[RPBE] (112) Zr2Co2Zn surface (space group Immm, #71) (remark: on (112), next to Co and Zr, at a higher saddle than the lowest, with the bond at 1.20 Å): N2 dissociation TS energy (RPBE) = 0.117 eV